At the HSE06 hybrid DFT level, BaNbBiO6 (space group P312) shows an atomic volume of 16.5 Å^3/atom.
According to r2SCAN meta-GGA, intermetallic Lu<sub>4</sub>Pd<sub>3</sub>PtBi<sub>4</sub> (space group P-43m, cubic) has an atomic volume of 24.1 Å^3/atom.
At the r2SCAN meta-GGA level, intermetallic Ba<sub>3</sub>Sr<sub>3</sub>Mg<sub>2</sub> (space group Immm, orthorhombic) shows an atomic volume of 50.5 Å^3/atom.
According to r2SCAN meta-GGA, thulium ruthenium fluoride (TmRuF<sub>7</sub>) (space group P2<sub>1</sub>/m, monoclinic) has an atomic volume of 14.1 Å^3/atom.